{"compound": "triclinic Pu2KCs3Br9", "space_group": "#2", "method": "r2SCAN+U", "energy above hull [meV/atom]": 6, "states at Fermi level [per eV per atom]": 0.47, "unenhanced Sommerfeld coefficient [mJ/(mol K²)]": 16.5, "density [g/cm³]": 4.33, "states at Fermi level with spin-orbit coupling [per eV per atom]": 0.53}
{"compound": "orthorhombic PdZrSc", "space_group": "#63", "method": "r2SCAN", "energy above hull [meV/atom]": 73, "cohesive energy [eV/atom]": 5.14, "states at Fermi level [per eV per atom]": 0.74, "unenhanced Sommerfeld coefficient [mJ/(mol K²)]": 5.22, "density [g/cm³]": 6.90}
{"compound": "orthorhombic RuNi5", "space_group": "#65", "method": "r2SCAN", "energy above hull [meV/atom]": 63, "cohesive energy [eV/atom]": 4.86, "states at Fermi level [per eV per atom]": 0.83, "unenhanced Sommerfeld coefficient [mJ/(mol K²)]": 11.70, "density [g/cm³]": 9.71}
{"compound": "tetragonal IrCuAgF6", "space_group": "#102", "method": "r2SCAN", "energy above hull [meV/atom]": 92, "cohesive energy [eV/atom]": 3.63, "states at Fermi level [per eV per atom]": 0.40, "unenhanced Sommerfeld coefficient [mJ/(mol K²)]": 8.55, "density [g/cm³]": 6.55, "formation energy with spin-orbit coupling [eV/atom]": -1.514}